First-principles data

HSE run on YFeSi in P4/nmm finished: unit cell volume = 104.7 Å³, number of formula units Z = 2, volume per atom = 17.45 Å³
r²SCAN run on beta-PbO2 in P42/mnm finished: volume of the unit cell (Z = 2) = 84.60 Å³, volume per atom = 14.10 Å³
r²SCAN run on In2NiAg in F-43m finished: unit cell volume = 287.0 Å³, number of formula units Z = 4
r²SCAN run on Au2Ti6N5 in R-3m finished: unit cell volume (hexagonal axes) = 440.7 Å³, number of atoms in the cell = 39, volume per atom = 11.30 Å³
r²SCAN+rVV10 run on Cs4Ag3AuI8 in P1 finished: cell volume (16 atoms) = 651.4 Å³
MACE-MPA-0 (machine-learned potential) run on NbIr3 in P63/mmc finished: volume of the conventional unit cell (8 atoms) = 120.8 Å³
r²SCAN run on Ni7Zn6Ge2 in R-3m finished: volume of the unit cell (hexagonal axes) = 552.1 Å³, number of formula units Z = 3
DFT-LDA run on CsGaSe2 in C2 (remark: doubtful) finished: cell volume = 548.8 Å³, number of formula units Z = 4
r²SCAN+rVV10 run on BaAl4S7 in Pmn21 finished: volume of the conventional unit cell (Z = 2) = 540.2 Å³
BEEF-vdW run on Mn8CN in Fm-3m (remark: doubtful) finished: unit cell volume (40 atoms) = 466.8 Å³
GGA-PBEsol run on AgNi2IO6 in R3 (remark: not the ground state) finished: unit cell volume (hexagonal axes) = 340.6 Å³, number of atoms in the cell = 30
r²SCAN+U run on CuBe5O6 in P42/mmc finished: unit cell volume (Z = 2) = 178.6 Å³
SOGGA run on CaAu2SiSe4 in I222 finished: cell volume = 386.3 Å³, number of atoms in the cell = 16
PET-OMAD-S (machine-learned potential) run on SnPbGe3Si3 in Pm finished: unit cell volume = 197.9 Å³, number of formula units Z = 1
vdW-DF run on kesterite-type Cu2ZnGeTe4 finished: unit cell volume = 493.2 Å³, number of atoms in the cell = 16, volume per atom = 30.83 Å³
MACE-MPA-0 (machine-learned potential) run on Mg2Cu2SiGeO8 in Imm2 finished: conventional cell volume = 287.0 Å³, number of formula units Z = 2
SevenNet-0 (machine-learned potential) run on In2Al3N3P2 in R3m (remark: doubtful: it relaxed to a cell whose proportions differ from the given one's by over 8%) finished: volume of the unit cell (hexagonal axes) = 475.6 Å³, number of formula units Z = 3
r²SCAN run on antifluorite Rb2S in Fm-3m finished: unit cell volume (12 atoms) = 469.7 Å³, volume per atom = 39.14 Å³
SevenNet-0 (machine-learned potential) run on Ge2N2O in Cmc21 finished: conventional cell volume = 286.1 Å³, number of formula units Z = 4
PET-OMAD-S (machine-learned potential) run on Ca3Pb in Pm-3m finished: conventional cell volume (Z = 1) = 124.7 Å³
HSE run on Ni3C in R-3c finished: conventional cell volume (hexagonal axes) = 228.7 Å³, number of atoms in the cell = 24, volume per atom = 9.528 Å³
GGA-PBEsol run on CaAg5AlGa in Cmcm finished: unit cell volume = 570.1 Å³, number of formula units Z = 4
GGA-PBE run on BaPbSO6 in F-43m finished: cell volume V = 572.6 Å³, number of formula units Z = 4
HSE run on Ti3Ni in Pm-3n finished: cell volume V = 118.4 Å³, number of atoms in the cell = 8, volume per atom = 14.80 Å³